Task: estimate the LDA result for LiZnN [F-43m].
Answer: volume of the unit cell (Z = 4) 110.6 Å³